Calculations on the 57Fe Mössbauer resonance in Rh<sub>2</sub>FeZr<sub>5</sub> in Pbam with r2SCAN meta-GGA yield an isomer shift against α-iron (Fe) of -0.70 mm/s, a quadrupole splitting (Fe) of 2.37 mm/s, a field gradient Vzz (Fe) of 13.8 ×10²¹ V/m² and a field gradient's asymmetry (Fe) of 0.43. With r2SCAN meta-GGA, we obtain for the 57Fe Mössbauer resonance in FeNpC<sub>2</sub> in Amm2 an isomer shift against α-iron (Fe) of -0.03 mm/s, a quadrupole splitting (Fe) of 1.57 mm/s, a field gradient Vzz (Fe) of 8.74 ×10²¹ V/m², a field gradient's asymmetry (Fe) of 0.69 and a spin moment in atomic sphere (Fe) of 1.62 μB. Calculations on the 57Fe Mössbauer resonance in C<sub>8</sub>H<sub>16</sub>FeN<sub>4</sub>Na<sub>2</sub>O<sub>4</sub>S<sub>2</sub> in P2<sub>1</sub>/c with r²SCAN+rVV10 yield an isomer shift against α-iron (Fe) of -0.08 mm/s, a quadrupole splitting (Fe) of 2.00 mm/s, a field gradient Vzz (Fe) of 12.0 ×10²¹ V/m² and a field gradient's asymmetry (Fe) of 0.12. Calculations on the 57Fe Mössbauer resonance in FeTa<sub>3</sub>B<sub>7</sub> in Cmcm with r2SCAN meta-GGA yield an isomer shift against α-iron (Fe) of 0.30 mm/s, a quadrupole splitting (Fe) of -0.31 mm/s, a field gradient Vzz (Fe) of -1.83 ×10²¹ V/m² and a field gradient's asymmetry (Fe) of 0.32. Calculations on the 57Fe Mössbauer resonance in FeGeS in P2<sub>1</sub>/c with r2SCAN meta-GGA yield an isomer shift against α-iron (Fe) of 0.29 mm/s, a quadrupole splitting (Fe) of 1.68 mm/s, a field gradient Vzz (Fe) of 8.74 ×10²¹ V/m² and a field gradient's asymmetry (Fe) of 0.99. Calculations on the 57Fe Mössbauer resonance in FeTi<sub>4</sub>N<sub>2</sub> in Cmcm with r2SCAN meta-GGA yield an isomer shift against α-iron (Fe) of -0.52 mm/s, a quadrupole splitting (Fe) of 0.98 mm/s, a field gradient Vzz (Fe) of 5.15 ×10²¹ V/m² and a field gradient's asymmetry (Fe) of 0.95.